Simulation summary

According to r2SCAN, the Ni-Cu-Al compound Ni5CuAl6 (space group Cmmm) has a shear modulus of 82.5 GPa, a Young's modulus of 213 GPa, a Poisson ratio of 0.29, a density of 6.03 g/cm³, a hydrostatic bulk modulus of 170 GPa and a universal anisotropy index of 1.8.

According to r2SCAN, the Ta-Nb compound Ta5Nb (space group Cmmm) has a unscreened plasma energy of free electrons of 8.24 eV, a least unscreened plasma energy over polarisations of 7.90 eV, a lowest plasmon of 22.32 eV, a plasmonic quality −ε1/ε2 at 633 nm of 0.56, a sunlight absorbed by an opaque piece of 32 % and a daylight through a 10 nm film of 43 %.

According to HSE06, BiMgMnO6 (space group P-1) has a theoretical band gap of 1.3 eV.

According to r2SCAN, the Fe-Ni-Pt compound Fe6NiPt (space group Cmmm) has an elastic constant (C11) of 232 GPa, an elastic constant (C12) of 173 GPa, an elastic constant (C13) of 175 GPa, an elastic constant (C22) of 302 GPa, an elastic constant (C23) of 95.4 GPa and an elastic constant (C33) of 298 GPa.

At the r2SCAN with HSE06 band edges level, In on Nb's site in InNbO4 (space group P2/c) (remark: further charges may be stable) shows a transition level above valence band (-1/-2) of 1.64 eV and a transition level below conduction band (-1/-2) of 3.17 eV.

According to r2SCAN+rVV10 with HSE06 band edges, a H_i center in Ag1 As1 Ga2 Se2 (space group I-4m2) (remark: further charges may be stable) has a transition level above valence band (+1/-1) of 0.88 eV and a transition level below conduction band (+1/-1) of 0.03 eV.

According to r2SCAN, the Sr-Au-Ga compound Sr2Au3Ga (space group Fmmm) has a states at the Fermi level of 0.57 per eV per atom.

According to r2SCAN, Ag1 Bi1 F2 Se1 (space group Cmcm) has an electrons per atom (filled shells, Ag 4d) of 9.8, a band centre from the valence band top (filled shells, Ag 4d) of -2.86 eV, an electrons per atom (filled shells, Bi 6s) of 1.9, a band centre from the valence band top (filled shells, Bi 6s) of -9.11 eV, an electrons per atom (filled shells, Bi 6p) of 1.3 and a band centre from the valence band top (filled shells, Bi 6p) of -3.77 eV.